{"compound": "Ti2Ni2GaSb", "space_group": "I-42d", "system": "Te on Sb's site", "method": "r2SCAN with HSE06 band edges", "remark": "further charges may be stable", "(+/0) thermodynamic transition level above the valence band edge [eV]": 0.70, "(+/0) thermodynamic transition level below the conduction band edge [eV]": 0.02}
{"compound": "monoclinic ZrO2", "system": "substitutional germanium on the zirconium site", "method": "HSE06", "(2+/0) thermodynamic transition level above the valence band edge [eV]": 0.99, "(2+/0) thermodynamic transition level below the conduction band edge [eV]": 4.27, "(0/2−) thermodynamic transition level above the valence band edge [eV]": 3.72, "(0/2−) thermodynamic transition level below the conduction band edge [eV]": 1.53}
{"compound": "stannite Ag2ZnSnS4", "system": "vacant sulfur site", "method": "DD-RSH-CAM", "remark": "further charges may be stable", "(+/0) thermodynamic transition level above the valence band edge [eV]": 0.46, "(+/0) thermodynamic transition level below the conduction band edge [eV]": 1.31}
{"compound": "monoclinic Ag2TeS3", "space_group": "Cc", "system": "vacant tellurium site", "method": "r2SCAN with HSE06 band edges", "remark": "further charges may be stable", "(2+/+) thermodynamic transition level above the valence band edge [eV]": 0.14, "(2+/+) thermodynamic transition level below the conduction band edge [eV]": 2.13, "(+/0) thermodynamic transition level above the valence band edge [eV]": 0.65, "(+/0) thermodynamic transition level below the conduction band edge [eV]": 1.62, "(0/2−) thermodynamic transition level above the valence band edge [eV]": 1.69, "(0/2−) thermodynamic transition level below the conduction band edge [eV]": 0.58}
{"compound": "rhombohedral GeTe", "system": "substitutional fluorine on the tellurium site", "method": "DD-RSH-CAM", "remark": "further charges may be stable", "(+/0) thermodynamic transition level above the valence band edge [eV]": 0.56, "(+/0) thermodynamic transition level below the conduction band edge [eV]": 0.00}
{"compound": "tetragonal La4Si2O7Se3", "space_group": "I4_1/amd", "system": "substitutional magnesium on the lanthanum site, 16h site at (0, 0.01, 0.33)", "method": "r2SCAN with HSE06 band edges", "(0/−) thermodynamic transition level above the valence band edge [eV]": 0.77, "(0/−) thermodynamic transition level below the conduction band edge [eV]": 2.56}
{"compound": "trigonal MgZn4S5", "space_group": "P3m1", "system": "zinc interstitial", "method": "r2SCAN with HSE06 band edges", "remark": "further charges may be stable", "(2+/+) thermodynamic transition level above the valence band edge [eV]": 2.01, "(2+/+) thermodynamic transition level below the conduction band edge [eV]": 1.44, "(+/0) thermodynamic transition level above the valence band edge [eV]": 2.03, "(+/0) thermodynamic transition level below the conduction band edge [eV]": 1.42}
{"compound": "Sr(SCN)2", "space_group": "C2/c", "system": "N vacancy", "method": "r2SCAN with HSE06 band edges", "remark": "further charges may be stable", "(+/0) thermodynamic transition level above the valence band edge [eV]": 2.14, "(+/0) thermodynamic transition level below the conduction band edge [eV]": 2.87, "(0/2−) thermodynamic transition level above the valence band edge [eV]": 3.50, "(0/2−) thermodynamic transition level below the conduction band edge [eV]": 1.51, "(2−/3−) thermodynamic transition level above the valence band edge [eV]": 4.71, "(2−/3−) thermodynamic transition level below the conduction band edge [eV]": 0.29}
{"compound": "stannite CuZn2InS4", "space_group": "I-42m", "system": "Li on Zn's site", "method": "r2SCAN with HSE06 band edges", "remark": "further charges may be stable", "(0/−) thermodynamic transition level above the valence band edge [eV]": 0.40, "(0/−) thermodynamic transition level below the conduction band edge [eV]": 1.65}
{"compound": "monoclinic Cu2ZnIn2S5", "space_group": "Cm", "system": "vacant zinc site", "method": "r2SCAN with HSE06 band edges", "remark": "further charges may be stable", "(−/2−) thermodynamic transition level above the valence band edge [eV]": 0.91, "(−/2−) thermodynamic transition level below the conduction band edge [eV]": 0.25}
{"compound": "hexagonal AgCoO2", "space_group": "P6_3/mmc", "system": "vacant cobalt site", "method": "r2SCAN with HSE06 band edges", "(2−/3−) thermodynamic transition level above the valence band edge [eV]": 2.13, "(2−/3−) thermodynamic transition level below the conduction band edge [eV]": 0.63}
{"compound": "tetragonal Sr2ZnN2", "space_group": "I4/mmm", "system": "interstitial hydrogen", "method": "r2SCAN with HSE06 band edges", "remark": "further charges may be stable", "(+/−) thermodynamic transition level above the valence band edge [eV]": 1.40, "(+/−) thermodynamic transition level below the conduction band edge [eV]": 0.27}
{"compound": "Cd4Se3S", "space_group": "Pmn21", "system": "Eu on Cd's site, site 4b at 0.24 0.67 0.0", "method": "r2SCAN+rVV10 with HSE06 band edges", "(+/0) thermodynamic transition level above the valence band edge [eV]": 0.66, "(+/0) thermodynamic transition level below the conduction band edge [eV]": 1.06}
{"compound": "hexagonal Al5C3N", "space_group": "P6_3mc", "system": "vacant aluminum site, 2b position, fractional coordinates 1/3, 2/3, 0.89", "method": "HSE06", "(2−/3−) thermodynamic transition level above the valence band edge [eV]": 1.14, "(2−/3−) thermodynamic transition level below the conduction band edge [eV]": 0.49}
{"compound": "triclinic Y4Hf3O12", "space_group": "P-1", "system": "vacant yttrium site, Wyckoff position 2i (0.11, 0.13, 0.4)", "method": "HSE06", "(+/0) thermodynamic transition level above the valence band edge [eV]": 1.11, "(+/0) thermodynamic transition level below the conduction band edge [eV]": 5.00}
{"compound": "amorphous Al2O3", "system": "interstitial bromine, site-averaged", "method": "HSE06", "remark": "this method failed its lab check; a learned potential made the glass", "(+/0) thermodynamic transition level above the valence band edge [eV]": 2.19, "(+/0) thermodynamic transition level below the conduction band edge [eV]": 3.27, "(0/−) thermodynamic transition level above the valence band edge [eV]": 1.48, "(0/−) thermodynamic transition level below the conduction band edge [eV]": 3.99, "(+/−) thermodynamic transition level above the valence band edge [eV]": 1.83, "(+/−) thermodynamic transition level below the conduction band edge [eV]": 3.63}